Simulation summary

crystal  space group  theory  remark  total magnetic moment [μB per formula unit]
B1 Cl12 La7  R-3  r2SCAN+rVV10  -  2.0
K4MgAs2  P-4m2  DFT (PBE)  -  0.00
Co1 Ru3  Pmm2  DFT-LDA  -  0.00
Dy2Hf2O7  Fd-3m  r2SCAN meta-GGA  4f moments left out  0.00